First-principles data

Formula & Symmetry & Method & Remark & Magnetic moment [μB per formula unit] \\
\hline
tetragonal Sr2Sc2Sn2O & I4/mmm, tetragonal & r²SCAN+rVV10 & - & 0.00 \\
orthorhombic MgMnSeTe & Pmm2, orthorhombic & PBEsol & not the ground state & 5.0 \\
cubic YNi3B & Pm-3m, cubic & r2SCAN & - & 0.00 \\
ZnSc2S4 thiospinel & - & HSE06 & - & 0.00 \\
hexagonal Mo3VS8 & P-6m2, hexagonal & HSE06+D3(BJ) & - & 1.00 \\
triclinic Rb4NaGeO3(NH)(NH2) & P-1, triclinic & r2SCAN & - & 0.00 \\
cubic CrAl & Fd-3m, cubic & HSE06 & - & 0.00 \\
tetragonal BiSbO3 & I4_1md, tetragonal & PBE & - & 0.00 \\